Simulation summary

compound, symmetry, method, result
Hf2TiNi4As4, Pm, r2SCAN, atomic volume 15.4 Å³/atom
Ta2WNbC2, Pm, PBEsol+DMFT, maximum dynamically screened moment of a d shell in the paramagnetic state 0.000 μ_B; max. d-shell μ_inst 1.682 μ_B; m*/m_band 1.020